Within PET-OMAD-S (machine-learned potential), CaZn5 (P6/mmm) is found to have an entropy at 298.15 K of 224.88 J/(mol K).

Within PBEsol, hexagonal La2O3 (P-3m1) is found to have an entropy at 298.15 K of 130.05 J/(mol K). Experiment gives it a standard entropy of 30.4 cal/(mol K) (298 K).

Within PBEsol, Hf2TiC2N (#164) is found to have an entropy at 298.15 K of 106.62 J/(mol K).

α-AlH3 was studied in PET-OMAD-S (machine-learned potential), where its entropy at 298.15 K equals 32.928 J/(mol K). Experimentally, AlH3 (R-3c) has a standard entropy of 30 J/(mol K) (single crystal, 298 K).

Within PBEsol, NaLaO2 (#166) is found to have an entropy at 298.15 K of 111.52 J/(mol K).

Within PET-OMAD-S (machine-learned potential), BeHfSi (#194) is found to have an entropy at 298.15 K of 62.40 J/(mol K).

Within PBEsol, rhombohedral GaF3 is found to have an entropy at 298.15 K of 86.96 J/(mol K). Experimentally, it has a standard entropy of 96 J/(mol K) (298 K).

CuAl3 (#139) was studied in PET-OMAD-S (machine-learned potential), where its entropy at 298.15 K equals 129.12 J/(mol K).

Within PBEsol, sellaite (MgF2) is found to have an entropy at 298.15 K of 58.41 J/(mol K). As measured, it has a standard entropy of 57.2 J/(mol K) (rutile, 298 K).

AlB2-type TiB2 (#191) (at 5 GPa) was studied in PET-OMAD-S (machine-learned potential), where its entropy at 298.15 K equals 26.799 J/(mol K). Experimentally, TiB2 (hexagonal, P6/mmm) at ambient pressure has a standard entropy of 28.5 J/(mol K) (298 K).

Ga2BP3 (P3m1) was studied in PBEsol, where its entropy at 298.15 K equals 129.66 J/(mol K).

Al3PAs2 (P3m1) was studied in PBEsol, where its entropy at 298.15 K equals 153.66 J/(mol K).

Within PBEsol, TiCuAl (P3m1) is found to have an entropy at 298.15 K of 91.95 J/(mol K).

Within PET-OMAD-S (machine-learned potential), GaBAs2 (#115) is found to have an entropy at 298.15 K of 101.72 J/(mol K).

BAlN2 (#115) was studied in PET-OMAD-S (machine-learned potential), where its entropy at 298.15 K equals 30.868 J/(mol K).

AlBNP (P3m1) was studied in PET-OMAD-S (machine-learned potential), where its entropy at 298.15 K equals 47.00 J/(mol K).